{"compound": "tetragonal YC2O6", "space_group": "I-42d", "method": "DFT-r2SCAN", "remark": "has imaginary modes", "largest imaginary phonon frequency [cm⁻¹]": -93}
{"compound": "tetragonal InAuAg2", "space_group": "I-4m2", "method": "DFT-r2SCAN", "ε_1 at 633 nm": -13, "imaginary part of the dielectric function at 633 nm": 11}